Calculated properties

AgGa5Bi in P4/mmm by DFT (r2SCAN) => N(E_F) 0.34 per eV per atom
zinc-blende boron monoarsenide in F-43m, Zn_i diffusion, doubly positive by hybrid DFT (HSE06) => ΔE_m for 3D migration 1.52 eV
Pb4Bi2S7 in R-3m by r2SCAN shifted to the HSE06 gap + spin-orbit coupling => n(0) 4.20, ε_∞ 17.6, index of refraction at 589 nm 4.50, optical anisotropy Δn in the long-wavelength limit 0.197, optical birefringence at 589 nm 0.121, direct absorption edge (α = 1 μm⁻¹) 0.54 eV
MnAl (manganese aluminum) in Pmma by DFT (r2SCAN) => largest on-site spin moment (sphere-integrated) 3.27 μB, relative energy of the lowest-lying non-altermagnetic spin structure (lowest altermagnet taken as zero) -76 meV per magnetic atom; vs experiment: MnAl (τ, P4/mmm): ordered moment = 1.94 μB (for Mn)
Nb5Pd2 in I4/mmm by DFT (r2SCAN) => average Bader charge of Nb 0.31 e, average Bader charge of Pd -0.78 e
ZrWS2Te2 in P3m1, at 6 GPa by r2SCAN+rVV10 => minimum optical phonon frequency ω_min at the Γ point (imaginary modes negative) 34.18 cm-1
AgCs3O8Se2 in P-3m1 by DFT (r2SCAN) => density-of-states mass of conduction electrons 0.52 m₀, electron effective density of states (Nc) at 300 K 9.4e+18 cm^-3, energy separation between the two lowest conduction bands 1.64 eV, effective mass of holes 5.8 m₀, hole density-of-states effective mass 15 m₀, effective DOS N_v (T = 300 K) 1.5e+21 cm^-3
Al3Ir2Sr2 in C2/m by DFT (r2SCAN) => elastic constant C11 103 GPa, elastic constant C12 41.3 GPa, elastic constant C13 41.5 GPa, elastic constant C22 142 GPa, elastic constant C23 83.3 GPa, elastic constant C33 151 GPa
FeIn2O6Sn in P1 by r2SCAN+U => elastic constant C44 50.0 GPa, elastic constant C55 59.2 GPa, elastic constant C66 69.9 GPa, elastic constant C14 -0.5 GPa, elastic constant C15 -2.7 GPa, elastic constant C16 2.3 GPa
AgO4PSr in I-4, constrained to the CaAgPO4 lattice by DFT (r2SCAN) => minimum optical phonon frequency ω_min at the Γ point (imaginary modes negative) -83.43 cm-1, mean high-frequency relative permittivity 2.680, isotropically averaged refractive index n(λ → ∞) 1.637, refractive index difference n_e − n_o -0.017
Ga3MgPd4 in R3 by DFT (r2SCAN) => computed bandgap 0.00 eV
In8PbSn2 in I4/mmm by DFT (r2SCAN) => V/N 27.0 Å³ per atom